Calculations on MnFeCo6 (space group P4/mmm) with PBE yield a magnetic moment of 14.04 μB per formula unit.

With r2SCAN+rVV10, we obtain for AlBa3O (space group No. 221) a net magnetic moment of 0.8 μB per formula unit.

With PBE, we obtain for FeSb3 (space group Im-3) (remark: other calculations of this phase find no net moment) a net moment of 0.99 μB/formula unit.

With r2SCAN, we obtain for CuZr2 (space group No. 12) a total magnetic moment of 0.00 μB per formula unit.

Calculations on Li2MnSeTe (space group No. 160) with r2SCAN yield a magnetic moment per formula unit of 0.00 μB.

Calculations on Ge2LuMn (space group No. 55) with r2SCAN (remark: the magnetic order is undecided) yield a total magnetic moment per formula unit of 3.38 μB.

Calculations on PbSe (space group R-3) with r2SCAN+rVV10 yield a total spin moment per formula unit of 0.00 μB.

Calculations on F6MoV (space group No. 148) with r2SCAN yield a magnetic moment of 5.00 μB per formula unit.

Calculations on LiO6OsPr2 (space group No. 14) with r2SCAN (remark: 4f moments left out) yield a net magnetic moment of 0.00 μB/formula unit.

With r2SCAN, we obtain for Co6GeNi (space group No. 187) (remark: another spin order may be lower) a magnetic moment of 10.87 μB/formula unit.

With r2SCAN+rVV10, we obtain for HfBeSi (space group I41md) a total magnetic moment per formula unit of 0.00 μB.

Calculations on Cd3O5Si (space group No. 129) with r2SCAN yield a total magnetic moment of 0.00 μB/formula unit.

Calculations on defect chalcopyrite Ga2HgTe4 with r2SCAN+rVV10 yield a net moment per formula unit of 0.00 μB.

Calculations on CdI2-type I2Mn with HSE06 (remark: not the ground state) yield a total spin moment of 5.00 μB/formula unit.

Calculations on Cs2IO6Sc (space group No. 225) with r2SCAN+rVV10 yield a total magnetic moment of 0.00 μB per formula unit.

Calculations on DyNi4P2 (space group No. 136) with r2SCAN (remark: 4f moments left out) yield a magnetic moment of 0.00 μB/formula unit.

With r2SCAN+rVV10, we obtain for CdCs2SnTe4 (space group No. 121) a net magnetic moment of 0.00 μB per formula unit.

With r2SCAN, we obtain for AlFe47Ge16 (space group No. 139) a magnetic moment of 122.36 μB/formula unit.

With PW91, we obtain for HfMoO6Ti (space group No. 156) (remark: another spin order may be lower) a total magnetic moment per formula unit of 2.00 μB.

Calculations on Co2Cu (space group P-3m1) with r2SCAN (remark: other calculations of this phase find no net moment) yield a magnetic moment of 3.48 μB/formula unit.

Calculations on Ti3Co5Al3 (space group Imm2) with PBE yield a total magnetic moment of 0.00 μB per formula unit.

Calculations on LiSr3NbO6 (space group R-3c) with r2SCAN yield a magnetic moment per formula unit of 0.00 μB.

With PBEsol, we obtain for Al2CaS4 (space group No. 82) a total spin moment of 0.00 μB/formula unit.

Calculations on CuMnP (space group No. 129) with PBE yield a magnetic moment of 0.00 μB per formula unit.